Simulation summary

| compound | symmetry | case | theory | remark | cleavage energy E_cl [J m-2] |
|---|---|---|---|---|---|
| rhombohedral BaPb2C2O6F2 | #166 | two-dimensional crystal, 2L | rVV10 | - | 0.57 |
| orthorhombic ScPoBr | #59 | two-dimensional crystal, 1-layer | BEEF-vdW | - | 0.17 |
| triclinic CdAlCl4 | #2 | two-dimensional crystal, 2L | HSE06+D3 | - | 0.11 |
| monoclinic Hf2SnS5Se | #8 | two-dimensional crystal, 2L | rVV10 | - | 0.36 |
| Ca2FeO3Br | P4/nmm | sheet, 1 layer | r²SCAN+rVV10 | not the ground state | 0.30 |
| monoclinic HfVS2Se2 | #8 | two-dimensional crystal, 1-layer | rVV10 | - | 0.41 |
| PdP2S6 | C2 | sheet, 3 layers | PET-MAD-S 1.6+D3(BJ) (machine-learned potential) | - | 0.34 |
| PbFI | P4/nmm | sheet, 2 layers | r²SCAN+rVV10 | - | 0.25 |
| orthorhombic In2S3 | #36 | two-dimensional crystal, 2L | r²SCAN+D3(BJ) | - | 0.32 |
| rhombohedral Ti2SbTe2 | #166 | two-dimensional crystal, 1-layer | rVV10 | - | 0.50 |
| tetragonal Ni5AsTe2 | #139 | two-dimensional crystal, 2L | r²SCAN+rVV10 | - | 0.47 |
| ScHf3Te8 | C2/m | sheet, 1 layer | rVV10 | - | 0.39 |
| PbMn2I6 | C2/m | sheet, 2 layers | r²SCAN+D3(BJ) | - | 0.19 |
| rhombohedral Hf3SSe2Te3 | #146 | two-dimensional crystal, 1-layer | r²SCAN+D3(BJ) | - | 0.33 |
| monoclinic ordered Hf0.5Ti0.5SSe | #12 | two-dimensional crystal, 4L | HSE06+D3 | - | 0.28 |
| monoclinic Hf3S4Te2 | #12 | two-dimensional crystal, 2L | r²SCAN+D3(BJ) | - | 0.29 |
| rhombohedral TiSnPtS6 | #146 | two-dimensional crystal, 4L | r²SCAN+D3(BJ) | - | 0.36 |
| monoclinic ordered W0.5Mo0.5S0.5Se1.5 | #6 | two-dimensional crystal, 1-layer | r²SCAN+D3(BJ) | - | 0.44 |
| rhombohedral ZrS2 | #166 | two-dimensional crystal, 1-layer | rVV10 | - | 0.35 |
| HfTeSe4 | P2/m | sheet, 3 layers | r²SCAN+D3(BJ) | - | 0.33 |
| AuAlClBr3 | P1 | sheet, 2 layers | r²SCAN+D3(BJ) | - | 0.21 |
| TcCl3 | C2/m | sheet, 2 layers | rVV10 | - | 0.33 |
| Sc2Bi2Sb2Te9 | Cm | sheet, 1 layer | MACE-MPA-0+D3(BJ) (machine-learned potential) | - | 0.42 |
| monoclinic Bi2Sb4STe8 | #8 | two-dimensional crystal, 2L | r²SCAN+rVV10 | - | 0.30 |
| trigonal ZrW2O8 | #164 | two-dimensional crystal, 1-layer | r²SCAN+D3(BJ) | - | 0.54 |
| hexagonal SnZnTe2 | #186 | two-dimensional crystal, 2L | PBEsol+D3(BJ) | - | 0.69 |
| monoclinic PtVMoSe6 | #8 | two-dimensional crystal, 1-layer | rVV10 | - | 0.58 |
| ZrSnS4 | P21/m | sheet, 1 layer | MACE-MPA-0+D3(BJ) (machine-learned potential) | - | 0.41 |
| CdClI | P21/m | sheet, 3 layers | r²SCAN+D3(BJ) | - | 0.17 |